DFT results

At the MEAM (force field) level, MnFeCo (space group I4mm) shows a unit cell volume of 69.67 Å³ and a number of formula units Z of 2. At the optB88-vdW level, 1T-palladium ditelluride shows a volume of the unit cell of 79.57 Å³ and a number of atoms in the cell of 3. According to r2SCAN, LuTi$_2$Ga$_4$ (space group I4/mmm) has a cell volume (14 atoms) of 241.2 Å³. At the PET-OMat-S (machine-learned potential) level, filled skutterudite CaRu$_4$Sb$_{12}$ shows a unit cell volume of 829.1 Å³ and a number of atoms in the cell of 34. At the r2SCAN level, Ta$_2$OsSi (space group P4$_2$/n) shows a volume of the conventional unit cell of 503.0 Å³, a number of atoms in the cell of 32 and a volume per atom of 15.72 Å³. At the r2SCAN+D3(BJ) level, SiBr$_3$At (space group Pmn2$_1$) shows a unit-cell volume (10 atoms) of 380.1 Å³ and a volume per atom of 38.01 Å³. According to r2SCAN+rVV10, Hf$_2$CI$_2$ (space group P2$_1$/m) has a unit cell volume (30 atoms) of 731.4 Å³ and a volume per atom of 24.38 Å³. According to HISS, BaInZnGa$_2$ (space group F222) has a volume of the unit cell (Z = 4) of 473.1 Å³. At the PET-MAD-S 1.6+D3(BJ) (machine-learned potential) level, Hg4SeTe3 (space group Pmm2) shows a conventional cell volume of 267.3 Å³, a number of formula units Z of 1 and a volume per atom of 33.41 Å³. According to PET-OMat-S (machine-learned potential), SrMnIn$_2$ (space group P4/nmm) (remark: doubtful: it relaxed to a cell whose proportions differ from the given one's by over 8%) has a unit cell volume of 232.2 Å³ and a number of atoms in the cell of 8. At the r2SCAN level, Hf$_2$Zr$_3$VN$_6$ (space group C2) shows a unit cell volume (24 atoms) of 274.5 Å³. At the LDA level, CrTiCN (space group P4/mmm) (remark: not the ground state) shows a volume of the unit cell of 35.22 Å³, a number of formula units Z of 1 and a volume per atom of 8.806 Å³. According to PBEsol, Hf$_3$CB$_2$ (space group I4/mmm) has a unit cell volume of 157.9 Å³, a number of formula units Z of 2 and a volume per atom of 13.16 Å³. At the r2SCAN level, V$_4$N (space group P3$_1$21) shows a conventional cell volume of 175.3 Å³, a number of formula units Z of 3 and a volume per atom of 11.69 Å³. At the PET-OMat-S (machine-learned potential) level, spinel dimagnesium silicate shows a conventional cell volume (Z = 8) of 541.7 Å³ and a volume per atom of 9.673 Å³. At the HSE06+D3 level, Cs$_2$AgVS$_4$ (space group Fddd) shows a cell volume of 1862 Å³ and a number of formula units Z of 8.